Computed values

[mBEEF] Ti2Au2C (space group R-3m), (10-11) surface, 10.5 Å film: work function = 3.87 eV
[r2SCAN] orthorhombic YMg6Ni6 (space group Immm): volume-normalized absorption cross section of a small nanosphere in water (400–700 nm) = 19 μm²/μm³, volume-normalized absorption cross section of a small nanosphere in water (700–1350 nm) = 4.7 μm²/μm³
[r2SCAN+rVV10] Sr4OCl6 (space group P63mc): E_above_hull = 0.0 meV/atom, cohesive energy (E_coh) = 4.68 eV/atom, density ρ = 3.48 g/cm3 [observed: density = 3.44 g/cm³ (hexagonal, directly measured density)]
[r2SCAN] hexagonal CeNi2Al3 (space group P6/mmm) (remark: in its own antiferromagnetic order): magnetic moment per atom = 0.00 Bohr magnetons per atom